Formula	Symmetry	Theory	Remark	Result
BaGeSe₃	C2/m	HSE06	-	calculated minimum direct band gap 2.15 eV; calculated fundamental gap including spin–orbit effects 2.10 eV
stillwellite-type NdSiBO₅	P3₁	HSE06	4f levels left out	calculated minimum direct band gap 7.27 eV; calculated fundamental gap including spin–orbit effects 7.21 eV
BaLaS₂F	P4/nmm	HSE06	-	calculated minimum direct band gap 1.24 eV; calculated fundamental gap including spin–orbit effects 1.19 eV
BaAt2·2H2O	C2/c	HSE06	-	calculated minimum direct band gap 3.58 eV; calculated fundamental gap including spin–orbit effects 2.74 eV; calculated smallest direct gap including spin–orbit coupling (SOC) 2.77 eV
CH3N5OZn	Pbcm	HSE06	-	calculated minimum direct band gap 4.89 eV; calculated fundamental gap including spin–orbit effects 4.89 eV
Sn₂(BF₄)F₃	Pnma	r2SCAN+rVV10	-	calculated minimum direct band gap 4.72 eV; calculated fundamental gap including spin–orbit effects 4.67 eV
TlGd₂CuS₄	Cmcm	HSE06	-	calculated minimum direct band gap 2.13 eV; calculated fundamental gap including spin–orbit effects 1.72 eV
K2LaCeO4	P2/m	HSE06	-	calculated minimum direct band gap 2.79 eV